DFT results

- Ta₆W (#148): r²SCAN volume per atom 18 Å³/atom
- Nb8Mn12Be3Zn (P2/m): GGA-PBEsol volume per atom 12 Å³/atom